- Ti4Mn3Pd (P4/mmm): PBEsol+DMFT largest local d moment surviving at long times in the paramagnet 0.700 Bohr magnetons, largest equal-time local magnetic moment of any d shell 2.098 Bohr magnetons, quasi-particle mass in units of the bare band mass 1.466
- kagome-staircase Ni3V2O8, Nb substitutional on vanadium (Nb_V), site fraction 1/4: PBEsol+DMFT largest local d moment surviving at long times in the paramagnet 1.837 Bohr magnetons, largest equal-time local magnetic moment of any d shell 1.885 Bohr magnetons